Simulation summary

orthorhombic AcP3N6 (Ibam) by DFT-r2SCAN -> electron effective mass for density of states calculations 0.75 m₀, Nc at 300 K 1.6e+19 per cm³, splitting between the lowest and second-lowest conduction bands 1.00 eV, effective mass of holes 1.2 m₀, hole density-of-states effective mass 3.4 m₀, effective density of states at the valence band edge at 300 K 1.6e+20 per cm³
(211)-oriented tetragonal CeCd surface (P4/mmm), top layer CeCd, then CeCd by DFT-r2SCAN -> on-site magnetic moment μ of the outermost Ce atoms 1.28 μ_B
monoclinic Sr6Sc2Al4O15 (C2), Pr_{Sr} center, 2b lattice site, (x, y, z) = (0, 0.94, 0.5), growth limit where this defect forms most easily by r2SCAN with HSE06 band edges -> defect formation energy at the valence band maximum (q = +1) -4.16 eV, defect formation energy at the valence band maximum (q = -1) 6.18 eV
anorpiment (arsenic trisulfide), Cl_{S} center, crystallographic site 2i, (x, y, z) = (0.31, 0.78, 0.62) by r2SCAN+rVV10 with HSE06 band edges -> trap level Et − Ev (0/+) 1.11 eV, trap depth Ec − Et (0/+) 1.53 eV, trap level Et − Ev (-/0) 1.44 eV, trap depth Ec − Et (-/0) 1.20 eV